First-principles data

Nb2Fe3Ir in P63/mmc was studied in r2SCAN meta-GGA, where its Nb 4d projected DOS at the Fermi level (states/eV per Nb atom) equals 1.22, its Fe 3d projected DOS at the Fermi level (states/eV per Fe atom) equals 0.57 and its Ir 5d projected DOS at the Fermi level (states/eV per Ir atom) equals 0.52.